Computed values

At the r²SCAN + SOC level, mobile holes (h⁺) in Mg₂O₆TeZn (space group R3, no. 146) shows a thermopower at 900 K for a doping level of 1e+18 cm⁻³ of 860 uV/K, a thermopower at 900 K for a doping level of 1e+19 cm⁻³ of 661 uV/K, a thermopower at 900 K for a doping level of 1e+20 cm⁻³ of 463 uV/K and a thermopower at 900 K for a doping level of 1e+21 cm⁻³ of 265 uV/K.